Calculated properties

We ran HSE06, as a correction to r2SCAN on the Y3SbO7 (0 1 1) surface [Cmcm] and found that its HSE06 depth of the valence band maximum below the vacuum level is 7.14 eV and its surface electron affinity (EA) from the HSE06 hybrid functional is 2.28 eV.
We ran HSE06, as a correction to r2SCAN+rVV10 on the CuMgInTe3 (3 1 0) surface [C2221] (against: Si) and found that its HSE06 depth of the valence band maximum below the vacuum level is 5.44 eV and its surface electron affinity (EA) from the HSE06 hybrid functional is 3.94 eV.
When the AgIn3Sb2Te2 (0 0 1) surface [P-4m2] is calculated with HSE06, as a correction to r2SCAN+rVV10, the HSE06 depth of the valence band maximum below the vacuum level is 5.07 eV and the surface electron affinity (EA) from the HSE06 hybrid functional is 4.45 eV.
When the BaSrGaSbO6 (1 0 0) surface [F-43m] (against: water) is calculated with HSE06, as a correction to r2SCAN+rVV10 (remark: from the mean of two faces 2.4 eV apart; about 1.9 eV more on a face of like energy), the HSE06 depth of the valence band maximum below the vacuum level is 5.82 eV and the surface electron affinity (EA) from the HSE06 hybrid functional is 3.19 eV.
When the CaHgO2 (01-12) surface [R-3m] is calculated with HSE06, as a correction to r2SCAN+rVV10, the HSE06 depth of the valence band maximum below the vacuum level is 6.32 eV and the surface hybrid-functional (HSE06) electron affinity at the most stable facet is 2.50 eV.
We ran HSE06, as a correction to r2SCAN+rVV10 on a (1 1 0)-oriented surface of InSb (indium(III) antimonide) and found that its HSE06 depth of the valence band maximum below the vacuum level is 4.77 eV and its surface hybrid-functional (HSE06) electron affinity at the most stable facet is 4.16 eV. Measurements on it find a surface ionisation energy of 4.77 eV (single crystal, (110) face, photoelectric threshold) and a surface electron affinity of 4.59 eV (single crystal, (110) face, photoelectric threshold minus gap).